Calculated properties

formula & symmetry & theory & intraband plasma frequency [eV] & square root of the mean-square Fermi velocity [×10⁵ m/s] & resistivity–mean free path product (ρλ) [×10⁻¹⁶ Ω m²] & ωp,min [eV] & largest principal plasma frequency [eV] & product of resistivity and electron mean free path along the most favourable axis [×10⁻¹⁶ Ω m²] \\
\hline
Rh5FeSc6 & Immm & r²SCAN & 3.51 & 5.52 & 23.5 & 3.38 & 3.63 & 21.5 \\
GaBa5Si2 & I4/mcm & r²SCAN & 1.46 & 2.51 & 67.0 & 1.02 & 1.64 & 56.6 \\
Ga4CoCa & Pmma & r²SCAN & 3.63 & 5.67 & 22.7 & 3.09 & 4.30 & 16.0 \\
Co12HfB6 & R-3m & r²SCAN & 2.78 & 2.14 & 16.1 & 2.63 & 2.86 & 16.0 \\